Simulation summary

r2SCAN gives MnIn2IO8 [Cmmm] an average Bader volume per Mn atom of 8.7 Å3, an average Bader volume per In atom of 11.4 Å3, an average Bader volume per I atom of 8.5 Å3 and an average Bader volume per O atom of 13.0 Å3. r2SCAN gives GaPt2Pd4 [P1, no. 1] an average Bader volume per Pd atom of 14.8 Å3, an average Bader volume per Pt atom of 16.8 Å3 and an average Bader volume per Ga atom of 11.3 Å3. r2SCAN predicts that Y3Mg3Ag2Ga [P-62m] has an average Bader volume per Y atom of 18.6 Å3, an average Bader volume per Mg atom of 9.1 Å3, an average Bader volume per Ag atom of 41.0 Å3 and an average Bader volume per Ga atom of 44.5 Å3. r2SCAN predicts that Sr3Zn4Ge2 [C2/m] has an average Bader volume per Sr atom of 20.2 Å3, an average Bader volume per Zn atom of 24.0 Å3 and an average Bader volume per Ge atom of 32.4 Å3.